* ZrMn2GeC (Cmcm, #63): r2SCAN + SOC magnetic anisotropy energy density 0.73 MJ/m³, E_MCA 0.16 meV per magnetic atom
* Au6Bi5 (Cmmm): r2SCAN average Au Bader charge -0.51 e, average Bi Bader charge 0.61 e
* WRh5(10-10) surface (P-62m, #189), film 12.2 angstroms in thickness: PBEsol density of electronic states g(E) within roughly 0.2 eV on either side of the Fermi level 1.305 states/eV per atom
* Au6Ni5 (Immm, #71): PBEsol (remark: doubtful: it relaxed to a cell whose proportions differ from the given one's by over 8%) density of electronic states g(E) within roughly 0.4 eV on either side of the Fermi level 1.358 states/eV per atom, spin polarization near E_F -27.01 %, largest on-site spin moment 0.295 μ_B
* Ta2W3N5 (P-6m2): r2SCAN unit cell dimension a 2.893 Å, c-axis lattice parameter 14.36 Å, mass per unit volume 15.68 g/cm^3, average nearest-neighbor distance ⟨d_NN⟩ 2.197 Å
* CaRh2Sn (Fm-3m, #225): r2SCAN interband ε_2 at 3 eV 14, interband ε_2 at 5 eV 5.8
* LiH (100) (Fm-3m)/BaSnO3 (100) (Pm-3m) stack: r2SCAN+rVV10 with HSE06 band edges valence band offset E_v(film) − E_v(substrate) 1.08 eV, conduction band offset E_c(film) − E_c(substrate) 2.46 eV
* Hf2Ti2N3 (C2/m): r2SCAN hafnium 5d density of states at the Fermi energy per eV per hafnium atom 0.39, titanium 3d density of states at the Fermi energy per eV per titanium atom 0.86, nitrogen 2p density of states at the Fermi energy per eV per nitrogen atom 0.11
* Ga3AlP4 (R3m), -2.4% uniaxial strain along [0001]: AM05 calculated bandgap 1.31 eV
* Al4PAs3 (R3m, #160): GFN1-xTB (tight binding) atomic volume 21.6 Å3/atom
* Ba3Zn2Si2 (C2/m, #12): r2SCAN interband ε_2 at 3 eV 9.9, interband ε_2 at 5 eV 6.4
* Ca6In5Ga (Cmmm, #65): r2SCAN minimum Ca–Ga interatomic distance 3.23 Å, minimum Ca–In interatomic distance 3.26 Å